| crystal | symmetry | theory | colour CIELAB (L*) | colour CIELAB (a*) | colour CIELAB (b*) | colour CIELAB (C*) |
|---|---|---|---|---|---|---|
| SrNiAuP | No. 129 | DFT-r2SCAN | 74 | 2 | 9 | 9 |
| MgCu₃Zn₃ | No. 176 | DFT-r2SCAN | 81 | 20 | 5 | 21 |
| CaRhAs | P213 | DFT-r2SCAN | 75 | 5 | 1 | 5 |
| CaCu₄Al₆ | No. 187 | DFT-r2SCAN | 84 | 2 | 0.00 | 2 |
| ScFeRuSi2 | I-4m2 | DFT-r2SCAN | 77 | -2 | 4 | 4 |
| V6SnP | Pm-3 | DFT-r2SCAN | 81 | 2 | 3 | 4 |
| CoRuAlSi | Pmmm | DFT-r2SCAN | 75 | -2 | 0.00 | 2 |
| Hf₂NiPd | No. 12 | DFT-r2SCAN | 77 | 2 | 4 | 5 |
| Ni₂PtAu | No. 123 | DFT-r2SCAN | 85 | 0.00 | 7 | 7 |
| Cr₃Pt | No. 223 | DFT-r2SCAN | 77 | 1 | 0.00 | 1 |
| La2AgGa10 | I4/mmm | DFT-r2SCAN | 83 | 1 | -1 | 1 |
| Fe₃Se₄ | No. 12 | DFT-r2SCAN | 72 | -1 | 8 | 9 |
| Ta₅RhPt₄ | No. 123 | DFT-r2SCAN | 82 | -1 | 3 | 4 |
| La₈Ir₃PdTe₄ | No. 166 | r²SCAN+rVV10 | 66 | 0.00 | -9 | 9 |
| Sc₄HfCo₅ | No. 123 | DFT-r2SCAN | 73 | -2 | -5 | 5 |
| CaNi₂Al₂ | No. 129 | DFT-r2SCAN | 84 | -1 | 7 | 7 |